## OsLi8O6 (space group P-1, no. 2)
r²SCAN results
energy above the ground-state hull: 46 meV per atom
cohesion energy: 4.35 eV per atom
crystallographic density D_x: 4.52 g/cm³
spin-orbit-corrected formation energy per atom: -1.837 eV per atom

## C4H6B12Cs2I12N2 (space group C2/m)
r²SCAN+rVV10 results
energy above the ground-state hull: 164 meV per atom
cohesion energy: 4.27 eV per atom
crystallographic density D_x: 3.76 g/cm³
spin-orbit-corrected formation energy per atom: -0.341 eV per atom

## HfCuKS3 (space group Cmcm, no. 63)
r²SCAN results
energy above the ground-state hull: 0.0 meV per atom
cohesion energy: 4.81 eV per atom
crystallographic density D_x: 4.90 g/cm³
spin-orbit-corrected formation energy per atom: -1.477 eV per atom

## TiUF7 (space group P2_1, no. 4)
r²SCAN+U results
energy above the ground-state hull: 0.0 meV per atom
crystallographic density D_x: 5.02 g/cm³

## NaSc2PaO6 (space group R3)
r²SCAN results
energy above the ground-state hull: 89 meV per atom
cohesion energy: 6.77 eV per atom
crystallographic density D_x: 5.59 g/cm³
spin-orbit-corrected formation energy per atom: -3.521 eV per atom

## Ru3ScBa4O12 (space group R-3m, no. 166)
r²SCAN results
energy above the ground-state hull: 0.0 meV per atom
cohesion energy: 5.67 eV per atom
crystallographic density D_x: 6.50 g/cm³

## ordered Cs0.25Li0.75Cl (space group Cmcm, no. 63)
r²SCAN results
energy above the ground-state hull: 18 meV per atom
cohesion energy: 3.43 eV per atom
crystallographic density D_x: 2.66 g/cm³

## CrAg2F5 (space group Immm, no. 71)
r²SCAN+U results
energy above the ground-state hull: 0.0 meV per atom
crystallographic density D_x: 5.55 g/cm³

## CaEuO2H2Br2 (space group P3m1, no. 156)
r²SCAN results
energy above the ground-state hull: 3 meV per atom
cohesion energy: 4.32 eV per atom
crystallographic density D_x: 4.35 g/cm³

## SrZr4(AsO4)6 (space group R-3)
r²SCAN results
energy above the ground-state hull: 0.0 meV per atom
cohesion energy: 5.47 eV per atom
crystallographic density D_x: 3.80 g/cm³

## C30H26F8S2 (space group P-1)
r²SCAN+rVV10 results
energy above the ground-state hull: 197 meV per atom
cohesion energy: 4.92 eV per atom
crystallographic density D_x: 1.64 g/cm³

## VYSe4 (space group P-1, no. 2)
r²SCAN+rVV10 results
energy above the ground-state hull: 119 meV per atom
cohesion energy: 4.59 eV per atom
crystallographic density D_x: 4.58 g/cm³